Computed values

Q: What does r²SCAN give for Ba₇Pt(BO₃)₆ [R3̄, rhombohedral] (at T = 300 K)?
A: The phonon frequency at which cumulative κ_lat reaches 50% of the total is 38 cm^-1 and the phonon frequency at which cumulative κ_lat reaches 90% of the total is 100 cm^-1.

Q: What does r²SCAN give for TaFeRuGa [F-43m] (at 300 K)?
A: The phonon frequency at which cumulative κ_lat reaches 50% of the total is 101 cm^-1 and the phonon frequency at which cumulative κ_lat reaches 90% of the total is 205 cm^-1.